Computed values

Crystal  Space group  Case  Functional  Result
Ac₃Pt₈Au  R3m  -  r²SCAN, harmonic  highest phonon frequency calculated with r2SCAN 190 cm⁻¹; lowest cell-doubling phonon frequency (r2SCAN, negative if imaginary) 20 cm⁻¹; upper bound over lower bound of the lowest forbidden phonon frequency range (DFT-r2SCAN, 1 if there is none) 1.04; single-axis r.m.s. atomic displacement √⟨u²⟩ of Pt at T = 0 K (r2SCAN meta-GGA) 0.03206 Å; mean force constant of Pt (r2SCAN) 135 N/m; single-axis r.m.s. atomic displacement √⟨u²⟩ of Pt at T = 298 K (r2SCAN meta-GGA) 0.083 Å
Rh3PdSi2  Pmc21  -  DFT (r2SCAN)  reflectivity (450 nm) 48 %; reflectivity (550 nm) 54 %; reflectivity (633 nm) 53 %; reflectivity (650 nm) 53 %
Ta5Al3C  P63/mcm  -  HSE06, intrinsic part, bands filled at 300 K  HSE06 SHC -1547 ħ/e S/cm; SHC for spin along the spin-current direction (HSE06) 460 ħ/e S/cm
BaNdInO4  P21/c  -  DFT (r2SCAN)  rms atomic displacement of barium per Cartesian direction at 0 K 0.039 Å; rms atomic displacement of neodymium per Cartesian direction at 0 K 0.033 Å; rms atomic displacement of indium per Cartesian direction at 0 K 0.032 Å; rms atomic displacement of oxygen per Cartesian direction at 0 K 0.063 Å
Cr₃Se₈  R3̄  -  DFT (r2SCAN)  E_form -0.54 eV per atom
MgSe₂  Pnnm  -  DFT (r2SCAN)  formation energy relative to the convex hull 40 meV/atom; cohesive energy per atom 3.21 eV per atom; calculated density 4.34 g/cm^3
SrMg3SiN4  I41/a  C on N's site, site 16f at 0.05 0.08 0.2  r²SCAN with HSE06 band edges  (+1/0) charge transition level above the VBM 0.98 eV; donor ionization energy (+1/0) 2.79 eV; acceptor ionization energy (0/−1) 1.61 eV; (0/−1) charge transition level below the CBM 2.15 eV
Ba₂FeRuO₆  Fm3̄m  -  r²SCAN+U  bulk-to-shear modulus ratio 1.81; speed of longitudinal sound waves 6.43 km/s; transverse sound velocity 3.63 km/s; average sound velocity 4.04 km/s; Debye temperature (Θ_D) 512 K; κ_L,min 1.4 W m⁻¹ K⁻¹
Y₃Pd₇  C2/m  -  DFT (r2SCAN)  volume per atom 18.0 Å^3/atom
GaCrTiO6  P42nm  -  r²SCAN + spin-orbit coupling  spin magnetisation 0.13 T
Na₄ZnP₂  R3̄m  -  Boltzmann equation in r²SCAN+rVV10  off-diagonal share of the lattice thermal conductivity at 300 K from r2SCAN Boltzmann transport 9.00 %; ratio of κ_L in the most conductive direction to that in the least conductive at 300 K (Boltzmann transport, r²SCAN) 1.27; worst-direction phonon thermal conductivity k_ph at 300 K (Boltzmann transport, r2SCAN) 2.19 W m⁻¹ K⁻¹; mean phonon Γ/ω at 300 K (r2SCAN BTE) 3.50 %; isotropic average of the lattice thermal conductivity tensor at 300 K (Boltzmann transport, r2SCAN meta-GGA) 2.57 W m⁻¹ K⁻¹
Sc₃NiIr₂Sn₃  P6̄2m  -  DFT (r2SCAN)  bulk elastic modulus 136 GPa
Na₂SrMg(PO₄)₂  C2/c  -  DFT (r2SCAN)  average electron effective mass 0.48 mₑ
AuZn2  Cmcm  -  DFT (r2SCAN)  calculated electronic band gap E_g with SOC included 0.00 eV
pyrite-type MgTe₂  -  -  hybrid DFT (HSE06)  calculated bandgap energy 1.87 eV
chalcopyrite AgGaS₂  -  zirconium substituting for gallium (Zr(Ga)), 25% Zr doping  DFT (r2SCAN)  net spin magnetization integrated over the cell 0.969 Bohr magnetons; largest single-site spin moment (m_max) 0.462 Bohr magnetons